DFT results

## KYTe2 in R-3m
AFQMC on cohesion (with the RPA's size correction) results
AFQMC atomization energy per atom: 4.16 eV/atom
relative correlation contribution to the cohesive energy: 30 %